DFT results

Ba6MgAl2 in Immm by DFT (r2SCAN) => net magnetization 0.038 T, spin polarization P at the Fermi energy -7 %
monoclinic CuAg$_3$Na$_3$F$_8$ in C2/m by r2SCAN+U => EFG tensor eigenvalue V$_{zz}$ for Cu -25.0 ×10²¹ V/m², η$_Q$(Cu) 0.01, abs(C$_Q$) for Cu 133 MHz, highest Cu NQR frequency 66.6 MHz